DFT results

| compound | space group | theory | result |
|---|---|---|---|
| Li3LaY2Se6 | C2/m | r²SCAN | hole effective mass perpendicular to the ab plane 0.39 mₑ; effective hole mass parallel to b 2.1 mₑ; hole eff. mass (a direction) 2.1 mₑ |
| monoclinic O$_2$ScSeTm | P2$_1$/m | r²SCAN | effective hole mass parallel to b 0.29 mₑ; hole effective mass at 12° from the c* axis 2.0 mₑ; valence-band hole effective mass at an angle of 12° to a 10 mₑ |